Calculated properties

1. rock-salt lead monosulfide: AM05 cell volume (Z = 4) 211.2 Å³
2. triclinic YPSe4 [P-1]: r2SCAN+D3(BJ) cell volume (Z = 2) 323.0 Å³, volume per atom 26.92 Å³